La2Cu4AgAl3 (No. 115) | DFT (r2SCAN) | volume 19.0 Å³/atom